DFT results

As measured, Cs2MgSe8Sn3 (P212121) has a band gap of 1.92 eV (orthorhombic).
Task: estimate the r2SCAN+rVV10, corrected for spin-orbit coupling result for orthorhombic Cs<sub>2</sub>MgSe<sub>8</sub>Sn<sub>3</sub> (P2<sub>1</sub>2<sub>1</sub>2<sub>1</sub>, #19).
Answer: calculated minimum direct band gap 1.59 eV

Task: estimate the DFT-HSE06 result for GdB6O9(OH)3 (R3c).
Answer: calculated minimum direct band gap 7.95 eV

Q: What does DFT-HSE06 give for O3-type sodium chromium disulfide?
A: The calculated minimum direct band gap is 2.83 eV.

Q: What does DFT-HSE06 give for monoclinic Fe<sub>2</sub>InO<sub>4</sub> (Cm, #8)?
A: The calculated minimum direct band gap is 0.99 eV.

Task: estimate the DFT-r2SCAN result for KAg2GeF8 (P-1).
Answer: calculated minimum direct band gap 0.67 eV

Task: estimate the r2SCAN+rVV10 result for Na2USnSe4 (P2/m).
Answer: calculated minimum direct band gap 0.75 eV and calculated SOC-corrected band gap 0.53 eV

Q: What does DFT-HSE06 give for monoclinic Cs<sub>3</sub>F<sub>6</sub>Np (C2/m, #12)?
A: The calculated minimum direct band gap is 2.25 eV.

Task: estimate the DFT-HSE06 result for C11H15BF2 (P-1).
Answer: calculated minimum direct band gap 4.33 eV and calculated SOC-corrected band gap 4.20 eV

Q: What does DFT-HSE06 give for orthorhombic As<sub>2</sub>Rb<sub>2</sub>Si (Ibam, #72)?
A: The calculated minimum direct band gap is 2.18 eV and the calculated SOC-corrected band gap is 1.71 eV.

Q: What does DFT-HSE06 give for monoclinic FeO<sub>11</sub>P<sub>3</sub> (C2/c, #15)?
A: The calculated minimum direct band gap is 4.04 eV.

Task: estimate the DFT-HSE06 result for tetragonal MnNa<sub>2</sub>RbS<sub>4</sub> (I-42m, #121).
Answer: calculated minimum direct band gap 1.95 eV

Task: estimate the DFT-HSE06 result for GeSbSe (C2/m).
Answer: calculated minimum direct band gap 1.13 eV and calculated SOC-corrected band gap 0.53 eV